strontium magnesium platinum oxide (Sr2MgPtO6) (Fm-3m, No. 225) by r2SCAN => energy above the hull (EAH) 1 meV atom⁻¹, cohesive energy of the solid 4.91 eV per atom, D(EF) 0.32 per eV per atom, γ_bare 7.6 mJ/(mol K²), mass density 6.63 g/cm^3, SOC-corrected formation energy -2.126 eV per atom
La-Fe-Sn compound La3Fe2Sn4 (C2/m, No. 12) by r2SCAN => energy above the hull (EAH) 128 meV atom⁻¹, cohesive energy of the solid 4.34 eV per atom, D(EF) 0.53 per eV per atom, γ_bare 11.16 mJ/(mol K²), mass density 6.98 g/cm^3, SOC-corrected formation energy -0.545 eV per atom
TiZn4 (Imma) by r2SCAN => energy above the hull (EAH) 21 meV atom⁻¹, cohesive energy of the solid 2.28 eV per atom, D(EF) 0.53 per eV per atom, γ_bare 6.25 mJ/(mol K²), mass density 7.05 g/cm^3
palladium aluminum antimonide (Pd6AlSb2) (P-62m, No. 189) by r2SCAN => energy above the hull (EAH) 0.0 meV atom⁻¹, cohesive energy of the solid 4.29 eV per atom, D(EF) 0.18 per eV per atom, γ_bare 3.78 mJ/(mol K²), mass density 10.2 g/cm^3, SOC-corrected formation energy -0.583 eV per atom
cobalt sulfide (Co3S8) (R-3, No. 148) by r2SCAN => energy above the hull (EAH) 14 meV atom⁻¹, cohesive energy of the solid 3.80 eV per atom, D(EF) 0.18 per eV per atom, γ_bare 4.7 mJ/(mol K²), mass density 4.36 g/cm^3
lanthanum aluminum germanide (La2AlGe6) (C2/m, No. 12) by r2SCAN => energy above the hull (EAH) 5 meV atom⁻¹, cohesive energy of the solid 4.39 eV per atom, D(EF) 0.26 per eV per atom, γ_bare 5.49 mJ/(mol K²), mass density 6.21 g/cm^3
strontium lead nitride (Sr9Pb3N2) (P-3m1, No. 164) by r2SCAN => energy above the hull (EAH) 0.0 meV atom⁻¹, cohesive energy of the solid 3.21 eV per atom, D(EF) 0.47 per eV per atom, γ_bare 15.4 mJ/(mol K²), mass density 5.36 g/cm^3, SOC-corrected formation energy -0.789 eV per atom
Mo5Al (C2/m) by r2SCAN => energy above the hull (EAH) 89 meV atom⁻¹, cohesive energy of the solid 5.37 eV per atom, D(EF) 0.53 per eV per atom, γ_bare 7.44 mJ/(mol K²), mass density 9.07 g/cm^3
magnesium iridium silicide (Mg2IrSi) (P6_3/mmc, No. 194) by r2SCAN => energy above the hull (EAH) 0.0 meV atom⁻¹, cohesive energy of the solid 4.45 eV per atom, D(EF) 0.18 per eV per atom, γ_bare 1.68 mJ/(mol K²), mass density 6.72 g/cm^3, SOC-corrected formation energy -0.631 eV per atom
Na2I3Br6 (C2/c) by r2SCAN+rVV10 => energy above the hull (EAH) 48 meV atom⁻¹, cohesive energy of the solid 2.06 eV per atom, D(EF) 0.33 per eV per atom, γ_bare 8.5 mJ/(mol K²), mass density 3.99 g/cm^3, SOC-corrected formation energy -0.656 eV per atom
Zr4AsP2 (Cmcm, No. 63) by r2SCAN => energy above the hull (EAH) 100 meV atom⁻¹, cohesive energy of the solid 5.91 eV per atom, D(EF) 0.58 per eV per atom, γ_bare 9.52 mJ/(mol K²), mass density 6.01 g/cm^3
Al2Ir2CoMnHf2 (P-4m2, No. 115) by r2SCAN => energy above the hull (EAH) 34 meV atom⁻¹, cohesive energy of the solid 6.06 eV per atom, D(EF) 0.29 per eV per atom, γ_bare 5.36 mJ/(mol K²), mass density 12.32 g/cm^3, SOC-corrected formation energy -0.798 eV per atom